Simulation summary

cubic CaO<sub>2</sub> (calcium peroxide) (Pa-3, cubic); r2SCAN meta-GGA; ε<sub>elec</sub> from r2SCAN 3.02
HgCd3Se4 (C2/m); r2SCAN meta-GGA; ε<sub>elec</sub> from r2SCAN 7.81
wurtzite zinc(II) oxide (P6<sub>3</sub>mc, hexagonal); r2SCAN meta-GGA; ε<sub>elec</sub> from r2SCAN 4.39 [experiment: electronic permittivity = 3.76]
LiAcSbH (P3m1); r2SCAN meta-GGA; ε<sub>elec</sub> from r2SCAN 10.04
tetragonal Cs<sub>2</sub>PdBr<sub>4</sub> (cesium tetrabromopalladate(II)) (P4/mmm, tetragonal); r2SCAN meta-GGA; ε<sub>elec</sub> from r2SCAN 2.87
monoclinic lanthanum disulfide; r2SCAN meta-GGA; ε<sub>elec</sub> from r2SCAN 7.60
Bi3O2SCl3 (P4mm); r2SCAN meta-GGA; ε<sub>elec</sub> from r2SCAN 8.11
SrCu2S2 (C2/m); r2SCAN meta-GGA; ε<sub>elec</sub> from r2SCAN 5.91
monoclinic CdZn(SCN)<sub>4</sub> (ZCTC) (C2, monoclinic); r2SCAN meta-GGA; ε<sub>elec</sub> from r2SCAN 2.30
Li2BeP4O12 (P-421c); r2SCAN meta-GGA; ε<sub>elec</sub> from r2SCAN 2.38
zavaritskite (bismuth oxide fluoride) (P4/nmm, tetragonal); r2SCAN meta-GGA; ε<sub>elec</sub> from r2SCAN 4.52
rhombohedral potassium platinum sulfide (KPt<sub>2</sub>S<sub>3</sub>) (R-3m, rhombohedral); r2SCAN meta-GGA; ε<sub>elec</sub> from r2SCAN 7.69
trigonal CdZnSeS (P3m1, trigonal); r2SCAN meta-GGA; ε<sub>elec</sub> from r2SCAN 5.86
orthorhombic BaBiO<sub>2</sub>Cl (Cmcm, orthorhombic); r2SCAN meta-GGA; ε<sub>elec</sub> from r2SCAN 3.94
hexagonal cesium silver telluride (CsAgTe) (P6<sub>3</sub>/mmc, hexagonal); r2SCAN meta-GGA; ε<sub>elec</sub> from r2SCAN 6.26
rhombohedral thallium gallium oxide (TlGaO<sub>2</sub>) (R32, rhombohedral); r2SCAN meta-GGA; ε<sub>elec</sub> from r2SCAN 5.13